Simulation summary

Calculations on Na2CoAuO4 [Amm2] with r2SCAN+U yield an energy above the hull (EAH) of 86 meV per atom, a mass density of 5.47 g/cc and a spin-orbit-corrected formation energy per atom of -1.183 eV atom⁻¹.